Simulation summary

r²SCAN run on InAl₅B₂N₈ [P3m1, #156] finished: unit cell volume (16 atoms) = 158.6 Å³
r²SCAN run on Lu2ScO2 [I4/mmm] finished: unit cell volume (Z = 2) = 217.7 Å³
MACE-MPA-0 (machine-learned potential) run on Fe4CoAs4 [I4/m] finished: unit cell volume = 254.7 Å³, number of formula units Z = 2
GGA-PBEsol run on NaGaO₂ [I-42d, #122] finished: unit cell volume = 206.9 Å³, number of atoms in the cell = 16
GGA-PBEsol run on La₃Tl₂Ga [P-3m1, #164] finished: unit cell volume (Z = 1) = 172.1 Å³
PBE+D3(BJ) run on ordered AlAs₀.₅P₀.₅ [P-4m2, #115] finished: unit cell volume = 85.82 Å³, number of atoms in the cell = 4
GGA-PBEsol run on Pb₂CdTe₃ [I4/mmm, #139] finished: unit cell volume = 376.7 Å³, number of atoms in the cell = 12
GGA-PBEsol run on AgGaSeTe [I2₁2₁2₁, #24] finished: unit cell volume (16 atoms) = 431.5 Å³, volume per atom = 26.97 Å³